Simulation summary

Formula & Symmetry & Method & Unit cell volume [Å³] & Number of atoms in the cell & Volume per atom [Å³] \\
\hline
cubic Mn₂O₃ (dimanganese trioxide) & Ia3̄ & SevenNet-0 (machine-learned potential) & 888.4 & 80 & 11.11 \\